First-principles data

crystal & symmetry & theory & Drude plasma frequency [eV] & root-mean-square Fermi velocity [×10⁵ m/s] & resistivity–mean free path product (ρλ) [×10⁻¹⁶ Ω m²] & minimum plasma frequency [eV] & largest principal plasma frequency [eV] & ρλ along the most favorable axis [×10⁻¹⁶ Ω m²] \\
\hline
HfZr$_2$N$_3$ (hafnium zirconium nitride) & P$\bar{3}$m1 & r2SCAN meta-GGA & 7.94 & 9.52 & 7.80 & 7.78 & 8.02 & 7.57 \\
Li-Sr-Ag compound Li$_5$Sr$_2$Ag$_5$ & Pmmm & r2SCAN meta-GGA & 4.54 & 6.92 & 17.4 & 4.07 & 5.26 & 13.6 \\